When BaSrHg2O4 (space group R-3m) is calculated with HSE06, the calculated least direct gap is 4.06 eV, the density is 6.48 g/cm³ and the energy above competing phases is 13 meV/atom.

When Ra₂ScGaO₅ (space group P6̄m2, hexagonal) is calculated with r²SCAN, the density is 6.85 g/cm³, the energy above competing phases is -11 meV/atom and the cohesive energy is 5.60 eV/atom.

We ran r²SCAN with spin-orbit coupling on CaMn2Sb2 (space group P-3m1) (spins: c) and found that its inversion energy by r2SCAN (negative if inverted) is 1.03 eV.

When TiNbCAs (space group P4/mmm) is calculated with PBEsol, the lowest optical phonon at the zone centre (negative if imaginary) is -151.0 cm⁻¹.

When Hf₃GeO₈ (space group I4̄2m, tetragonal) is calculated with r²SCAN, the density is 9.43 g/cm³, the energy above competing phases is 12 meV/atom and the cohesive energy is 7.11 eV/atom.

We ran r²SCAN on V₆AlGe (space group Pm3̄, cubic) and found that its magnetic moment is 0.30 μB per atom.

We ran r²SCAN on FeZn (space group P4/mmm, tetragonal) and found that its density is 8.05 g/cm³, its energy above competing phases is 10 meV/atom, its cohesive energy is 3.08 eV/atom and its states at Fermi level is 0.40 per eV per atom.

We ran r²SCAN+U on CrVO₅ (space group P4/n, tetragonal) and found that its density is 3.56 g/cm³.